Within r2SCAN, antifluorite Be2C is found to have an elastic constant (C11) of 606 GPa, an elastic constant (C12) of 7.5 GPa and an elastic constant (C44) of 211 GPa.
Within r2SCAN, TiPdZn [P-3m1] is found to have an elastic constant (C11) of 242 GPa, an elastic constant (C12) of 125 GPa, an elastic constant (C13) of 87.6 GPa, an elastic constant (C33) of 250 GPa, an elastic constant (C44) of 22.1 GPa and an elastic constant (C14) of 2.1 GPa.
Sr2PdPtSn4 [Amm2] was studied in r2SCAN, where its elastic constant (C44) equals 17.6 GPa, its elastic constant (C55) equals 14.5 GPa and its elastic constant (C66) equals 51.2 GPa.
Within r2SCAN, L12 Sc3In is found to have an elastic constant (C11) of 112 GPa, an elastic constant (C12) of 42.5 GPa and an elastic constant (C44) of 50.8 GPa.
Mg3HfTi2N6 [C2/m] was studied in r2SCAN, where its elastic constant (C44) equals 122 GPa, its elastic constant (C55) equals 125 GPa, its elastic constant (C66) equals 189 GPa, its elastic constant (C15) equals 22.3 GPa, its elastic constant (C25) equals -25.4 GPa and its elastic constant (C35) equals -1.0 GPa.
Within r²SCAN+rVV10, Zr(BH4)4 [P-43m] is found to have an elastic constant (C11) of 17.3 GPa, an elastic constant (C12) of 3.5 GPa and an elastic constant (C44) of 4.1 GPa.
Within r2SCAN, Tl2PbCr2O8 [R-3m] is found to have an elastic constant (C11) of 54.4 GPa, an elastic constant (C12) of 40.9 GPa, an elastic constant (C13) of 26.7 GPa, an elastic constant (C33) of 58.9 GPa, an elastic constant (C44) of 11.3 GPa and an elastic constant (C14) of 2.6 GPa.
Within r2SCAN, Cu2PSe3 [Imm2] is found to have an elastic constant (C11) of 138 GPa, an elastic constant (C12) of 32.2 GPa, an elastic constant (C13) of 58.9 GPa, an elastic constant (C22) of 119 GPa, an elastic constant (C23) of 46.3 GPa and an elastic constant (C33) of 69.8 GPa.
Within r²SCAN+U, TiVO4 [Cmmm] is found to have an elastic constant (C44) of 127 GPa, an elastic constant (C55) of 146 GPa and an elastic constant (C66) of 56.4 GPa.
Sr2ZnSbN [P21/m] was studied in r²SCAN+rVV10, where its elastic constant (C46) equals 3.4 GPa.
Within r2SCAN, La3Au2Zn2Si4 [Immm] is found to have an elastic constant (C11) of 136 GPa, an elastic constant (C12) of 59.3 GPa, an elastic constant (C13) of 60.2 GPa, an elastic constant (C22) of 174 GPa, an elastic constant (C23) of 68.2 GPa and an elastic constant (C33) of 171 GPa.
La6InBi2Te3 [C2/m] was studied in r²SCAN+rVV10, where its elastic constant (C46) equals -9.8 GPa.
BaGaAl [P-6m2] was studied in r2SCAN, where its elastic constant (C11) equals 89.1 GPa, its elastic constant (C12) equals 25.9 GPa, its elastic constant (C13) equals 18.1 GPa, its elastic constant (C33) equals 64.4 GPa and its elastic constant (C44) equals 25.1 GPa.
YOF [Fddd] was studied in r2SCAN, where its elastic constant (C44) equals 87.5 GPa, its elastic constant (C55) equals 49.0 GPa and its elastic constant (C66) equals 56.0 GPa.
Ag2AuZn [I4/mmm] was studied in r2SCAN, where its elastic constant (C11) equals 147 GPa, its elastic constant (C12) equals 87.1 GPa, its elastic constant (C13) equals 112 GPa, its elastic constant (C33) equals 119 GPa, its elastic constant (C44) equals 53.4 GPa and its elastic constant (C66) equals 23.1 GPa.
Within r²SCAN+rVV10, BaAuS6 [P-1] is found to have an elastic constant (C24) of 0.5 GPa, an elastic constant (C25) of -0.9 GPa, an elastic constant (C26) of -1.5 GPa, an elastic constant (C34) of 7.2 GPa, an elastic constant (C35) of -1.0 GPa and an elastic constant (C36) of 5.6 GPa.
alpha-Ca2P2O7 was studied in r2SCAN (remark: elastically unstable), where its elastic constant (C44) equals 43.8 GPa, its elastic constant (C55) equals 27.5 GPa, its elastic constant (C66) equals 0.1 GPa, its elastic constant (C15) equals 16.5 GPa, its elastic constant (C25) equals -4.4 GPa and its elastic constant (C35) equals 18.1 GPa.
C6H4CuN5 [P-1] was studied in r²SCAN+rVV10, where its elastic constant (C11) equals 81.2 GPa, its elastic constant (C12) equals 16.2 GPa, its elastic constant (C13) equals 10.3 GPa, its elastic constant (C22) equals 22.9 GPa, its elastic constant (C23) equals 28.2 GPa and its elastic constant (C33) equals 61.4 GPa.
MgZn2MnO4 [I-42m] was studied in r²SCAN+U, where its elastic constant (C11) equals 163 GPa, its elastic constant (C12) equals 124 GPa, its elastic constant (C13) equals 122 GPa, its elastic constant (C33) equals 156 GPa, its elastic constant (C44) equals 60.7 GPa and its elastic constant (C66) equals 64.2 GPa.
Within r²SCAN+rVV10, Sr5SnS6 [C2/m] is found to have an elastic constant (C11) of 97.9 GPa, an elastic constant (C12) of 29.1 GPa, an elastic constant (C13) of 39.3 GPa, an elastic constant (C22) of 97.9 GPa, an elastic constant (C23) of 39.4 GPa and an elastic constant (C33) of 87.7 GPa.
Within r2SCAN, Li4Be3(AsO4)3Cl [P-43n] is found to have an elastic constant (C11) of 104 GPa, an elastic constant (C12) of 47.3 GPa and an elastic constant (C44) of 48.4 GPa.
Mn2SnV3(PO4)6 [P1] was studied in r²SCAN+U, where its elastic constant (C11) equals 205 GPa, its elastic constant (C12) equals 107 GPa, its elastic constant (C13) equals 105 GPa, its elastic constant (C22) equals 220 GPa, its elastic constant (C23) equals 108 GPa and its elastic constant (C33) equals 228 GPa.
Within r2SCAN, Y2CuZnAs2O2 [P-4m2] is found to have an elastic constant (C11) of 173 GPa, an elastic constant (C12) of 65.7 GPa, an elastic constant (C13) of 51.1 GPa, an elastic constant (C33) of 112 GPa, an elastic constant (C44) of 30.5 GPa and an elastic constant (C66) of 54.6 GPa.
Within r²SCAN+rVV10, Y2ScTe4 [C2/m] is found to have an elastic constant (C46) of 8.6 GPa.
Within r2SCAN, CaSc2Se3 [Immm] is found to have an elastic constant (C44) of 31.2 GPa, an elastic constant (C55) of 78.4 GPa and an elastic constant (C66) of 32.6 GPa.
Within r2SCAN, GdV6Sn6 [P6/mmm] is found to have an elastic constant (C11) of 175 GPa, an elastic constant (C12) of 30.8 GPa, an elastic constant (C13) of 40.5 GPa, an elastic constant (C33) of 243 GPa and an elastic constant (C44) of 78.3 GPa.
Nb4MoRh5 [Pmmm] was studied in r2SCAN, where its elastic constant (C44) equals 118 GPa, its elastic constant (C55) equals 31.1 GPa and its elastic constant (C66) equals 118 GPa.
CaNiCu [Cm] was studied in r2SCAN, where its elastic constant (C11) equals 119 GPa, its elastic constant (C12) equals 49.8 GPa, its elastic constant (C13) equals 35.0 GPa, its elastic constant (C22) equals 145 GPa, its elastic constant (C23) equals 76.1 GPa and its elastic constant (C33) equals 130 GPa.
CoSi3P3 [P21] was studied in r2SCAN, where its elastic constant (C46) equals -2.7 GPa.
YZr2 [Cmcm] was studied in r2SCAN, where its elastic constant (C11) equals 75.0 GPa, its elastic constant (C12) equals 63.3 GPa, its elastic constant (C13) equals 36.5 GPa, its elastic constant (C22) equals 109 GPa, its elastic constant (C23) equals 53.2 GPa and its elastic constant (C33) equals 133 GPa.
Within r2SCAN, Ta2Nb5Mo [I4/mmm] is found to have an elastic constant (C11) of 235 GPa, an elastic constant (C12) of 192 GPa, an elastic constant (C13) of 149 GPa, an elastic constant (C33) of 276 GPa, an elastic constant (C44) of 14.1 GPa and an elastic constant (C66) of 60.5 GPa.
Within r2SCAN, La5Mg4Ag [P4/mmm] is found to have an elastic constant (C11) of 53.1 GPa, an elastic constant (C12) of 31.5 GPa, an elastic constant (C13) of 30.8 GPa, an elastic constant (C33) of 46.1 GPa, an elastic constant (C44) of 30.1 GPa and an elastic constant (C66) of 36.2 GPa.